First-principles data

crystal & symmetry & system & theory & remark & result \\
\hline
GaW$_{2}$P & P4mm & on the lattice of W2SiP & DFT-PBEsol & - & lowest optical phonon frequency at Γ (imaginary shown as negative) 145.4 cm-1 \\
K$_{2}$F & P$\bar{3}$m1 & - & DFT-r2SCAN & - & density 1.65 g/cm3; decomposition energy (negative if stable) 102 meV per atom; atomization energy per atom 2.71 eV per atom; electronic DOS g(E$_{F}$) 0.22 per eV per atom \\
Pm$_{2}$NdNa$_{3}$S$_{6}$ & C2/m & - & DFT-r2SCAN & - & average Bader charge of Na 0.87 e; average Bader charge of Nd 1.96 e; average Bader charge of Pm 1.95 e; average Bader charge of S -1.41 e \\
HgLiO & C2/m & - & r2SCAN+rVV10 & - & in-plane electron mass 0.70 mₑ; m*$_{DOS}$ (electrons) 0.53 mₑ; effective DOS N$_{c}$ (T = 300 K) 9.7e+18 cm^-3; energy separation to the next conduction band 2.33 eV; effective hole mass 1.2 mₑ; in-plane m$_{h}$* 1.7 mₑ \\
AlCuCoTi & F$\bar{4}$3m & - & revTPSS & - & cell volume per atom 12.6 A^3/atom \\
Pd$_{5}$Ni$_{2}$Mo & Pbam & - & DFT-r2SCAN & - & CIELAB lightness L* 88; CIELAB a* -1; CIELAB b* 3; CIE 1976 a,b chroma 3 \\
NpBaO$_{4}$ & Pbcm & - & Boltzmann equation in r2SCAN+rVV10 & - & off-diagonal share of the lattice thermal conductivity at room temperature from r2SCAN Boltzmann transport 8.33 %; average phonon linewidth-to-frequency ratio at room temperature from the Boltzmann transport equation with r2SCAN 2.03 % \\
CrAgOF$_{4}$ & P$\bar{1}$ & at 300 K & r2SCAN+U & - & median group speed of heat-carrying modes in the direction of poorest heat conduction 1.7 km s⁻¹; median lifetime of phonons carrying heat along the worst-conducting direction 2.8 ps \\
SiGe(110)/Ga$_{2}$AsP(112) [zincblende (110)] heterojunction, lattice match 2 & - & - & r2SCAN+rVV10 with HSE06 band edges & not checked against measurements & hole barrier from SiGe into Ga$_{2}$AsP 0.49 eV; electron barrier from Ga$_{2}$AsP into SiGe -0.26 eV \\
ZnRh$_{5}$Sc$_{6}$ & Immm & - & DFT-r2SCAN & - & average atomic basin volume of scandium from Bader analysis 10.4 Å³; average atomic basin volume of rhodium from Bader analysis 24.1 Å³; average atomic basin volume of zinc from Bader analysis 19.4 Å³ \\
WO$_{3}$ & P2$_{1}$/c & carbon in an interstitial position, in the growth that favours it most & r2SCAN with HSE06 band edges & further charges may be stable & formation energy with the Fermi level at midgap -2.67 eV \\
ZrNbC2 & R-3m & - & anisotropic Eliashberg theory in PBEsol & - & superconducting transition temperature from anisotropic Eliashberg theory 3.9 K \\
InSrAsO & P6$_{3}$mc & - & HSE06 + SOC & - & Seebeck tensor component S$_{aa}$ at 900 K without doping -412 μV/K; intrinsic S$_{cc}$(900 K) -916 μV/K \\
Ca$_{3}$Sr$_{2}$Sb$_{3}$ & P6$_{3}$/mcm & - & r2SCAN+rVV10 & - & saturation magnetic polarisation J$_{s}$ 0.040 T; spin polarization at the Fermi level -27 % \\
YTbRb$_{2}$O$_{4}$ & P$\bar{3}$m1 & oxygen vacancy, site 2d at 1/3 2/3 0.59 & r2SCAN with HSE06 band edges & further charges may be stable & emission FWHM at room temperature for electron capture in charge state +2 0.54 eV \\
Au$_{2}$SrSi$_{2}$ & I4/mmm & - & DFT-r2SCAN & - & percentage lattice strain Δa/a at 1% volume dilatation 0.39; % change in c per 1% change in cell volume 0.21 \\